- γ-copper(II) molybdate (P-1), T = 600 K: DFT-r2SCAN frequency below which heat is carried (50%) 51 cm-1, frequency below which heat is carried (90%) 283 cm-1
- YAgTe2 (P-42_1m), T = 300 K: r2SCAN+rVV10 frequency below which heat is carried (50%) 25 cm-1, frequency below which heat is carried (90%) 126 cm-1
- 2H-WS2 (P63/mmc), at 600 K: r2SCAN+rVV10 frequency below which heat is carried (50%) 105 cm-1, frequency below which heat is carried (90%) 146 cm-1
- KLi3B4O8 (R-3), T = 300 K: DFT-r2SCAN frequency below which heat is carried (50%) 57 cm-1, frequency below which heat is carried (90%) 122 cm-1
- InIrSe3 (C2/m), T = 600 K: DFT-r2SCAN frequency below which heat is carried (50%) 33 cm-1, frequency below which heat is carried (90%) 83 cm-1
- aluminum oxide (Al2O3) (Pbca), T = 600 K: DFT-r2SCAN frequency below which heat is carried (50%) 152 cm-1, frequency below which heat is carried (90%) 404 cm-1
- Mg3CdO4 (Cmmm), T = 300 K: DFT-r2SCAN frequency below which heat is carried (50%) 94 cm-1, frequency below which heat is carried (90%) 347 cm-1
- Ti3O3N2 (Cm), T = 300 K: DFT-r2SCAN frequency below which heat is carried (50%) 77 cm-1, frequency below which heat is carried (90%) 226 cm-1
- AgTiF6 (P-1), T = 300 K: DFT-r2SCAN frequency below which heat is carried (50%) 47 cm-1, frequency below which heat is carried (90%) 367 cm-1
- calcium tellurite (CaTeO3) (P2_1), T = 300 K: DFT-r2SCAN frequency below which heat is carried (50%) 28 cm-1, frequency below which heat is carried (90%) 94 cm-1
- ErBi2O4Cl (P4/mmm), at 600 K: DFT-r2SCAN frequency below which heat is carried (50%) 61 cm-1, frequency below which heat is carried (90%) 335 cm-1
- PrYbSe3 (Cmcm), T = 300 K: r2SCAN+rVV10 frequency below which heat is carried (50%) 48 cm-1, frequency below which heat is carried (90%) 123 cm-1